r²SCAN+rVV10 run on P-3m1 Ti2O(0001) on Fm-3m Au(111) finished: W_sep = 4.54 J/m^2, shortest interfacial contact distance = 2.75 Å, interfacial contact potential = -0.507 eV
r²SCAN+rVV10 run on BeTe(110)/GaAs(110) interface finished: W_sep = 1.41 J/m^2, shortest interfacial contact distance = 2.22 Å, interfacial dipole shift = -0.10 eV
r²SCAN+rVV10 run on I-42m Cu2HgSiTe4(001) on F-43m InP(110) finished: W_sep = 0.559 J/m^2, shortest interfacial contact distance = 2.20 Å, interface dipole potential step ΔV = -0.0506 eV
r²SCAN+rVV10 run on Tl(0001) on Ti-ended Ti2SnC(0001) (211 MAX structure) finished: W_sep = 2.35 J/m^2, min(W_sep, 2γ_metal) = 0.938 J/m^2, angle of contact = 0 degrees, equilibrium interfacial distance d_0 = 2.42 Å
r²SCAN+rVV10 run on Ni₂Si(100)/AlGaAs₂(001) [zincblende (100)] interface (remark: this method failed a lab check: work of separation) finished: W_sep = 2.04 J/m^2
r²SCAN+rVV10 run on Sn(101)/NbB₂(101̄1) interface, fit 2 finished: W_sep = 1.67 J/m^2, shortest interfacial contact distance = 2.40 Å, interfacial contact potential = -0.273 eV
r²SCAN+rVV10 run on Pm-3m YMg(110) on F-43m ZnSe(110) (remark: this method failed a lab check: work of separation) finished: W_sep = 1.83 J/m^2
r²SCAN+rVV10 run on Al(110)/Ag₂ZnSiS₄(010) interface (remark: this method failed a lab check: work of separation) finished: W_sep = 0.781 J/m^2